Simulation summary

rev-vdW-DF2 run on Hf2TiS6 (C2/m) finished: cell volume = 376.7 Å³, number of atoms in the cell = 18